DFT results

We ran DFT-r2SCAN on Ga₃Pt₄PdCa₂ (P-4m2, No. 115) and found that its energy above the ground-state hull is 64 meV/atom, its cohesion energy is 4.83 eV/atom, its density of states at the Fermi energy is 0.46 per eV per atom, its band-structure Sommerfeld coefficient γ_band is 10.8 mJ/(mol K²), its calculated density is 10.54 g/cc and its formation energy with SOC is -0.853 eV/atom.

When CuCN₂ (Cmcm, No. 63) is calculated with PBEsol+DMFT, the γ_el is 2.940 mJ/(mol K²).